Calculated properties

SevenNet-l3i5 (machine-learned potential) gives orthorhombic Co7Ni5 in Pmm2 a unit cell volume (Z = 1) of 128.9 Å³.
PBE+D3(BJ) predicts that tetragonal Bi2O2Se in I4/mmm has a conventional cell volume of 184.2 Å³ and a number of atoms in the cell of 10.
r2SCAN+rVV10 predicts that monoclinic Tl2Ag2PaSe4 in C2/m has a conventional cell volume (Z = 2) of 470.2 Å³.
EAM (force field) gives L21-TiNi2Al a volume of the unit cell (Z = 4) of 222.7 Å³.
GGA-PBEsol gives Mg2V2O7 in C2/m a conventional cell volume of 264.9 Å³ and a number of atoms in the cell of 22.
r2SCAN meta-GGA predicts that orthorhombic TlHCO2 in Cmcm has a conventional cell volume (20 atoms) of 382.8 Å³.
SCAN gives Tl2SnS3 in C2/m a cell volume of 670.6 Å³ and a number of formula units Z of 4.
r2SCAN meta-GGA gives LiGaAs2O7 in C2 a unit cell volume (Z = 2) of 248.6 Å³.
SevenNet-0 (machine-learned potential) predicts that monoclinic Ag3SbO4 in C2/c has a unit cell volume (Z = 4) of 529.5 Å³.
r2SCAN+D3(BJ)-ATM gives monoclinic Nb2MoS5Se in Cm a volume of the conventional unit cell (18 atoms) of 350.1 Å³.
GGA-PBEsol gives monoclinic RbCu3S2 in C2/m a cell volume of 430.2 Å³, a number of formula units Z of 4 and a volume per atom of 17.93 Å³.
r2SCAN meta-GGA gives trigonal CsNa(NH2)2 in P3221 a cell volume V of 342.2 Å³ and a number of formula units Z of 3.
r2SCAN+rVV10 gives rhombohedral Tl2Hf(BO3)2 in R-3m a unit-cell volume (hexagonal axes, 33 atoms) of 456.7 Å³.
r2SCAN meta-GGA gives rhombohedral PdNi5Te6Se2 in R3m a volume of the unit cell (hexagonal axes) of 889.0 Å³ and a number of atoms in the cell of 42.
r2SCAN meta-GGA gives monoclinic TlV2O5 in Cc a unit-cell volume of 522.6 Å³, a number of atoms in the cell of 32 and a volume per atom of 16.33 Å³.
r2SCAN meta-GGA gives tetragonal TaAl2W3 in P4/mmm a cell volume V of 94.46 Å³ and a number of formula units Z of 1.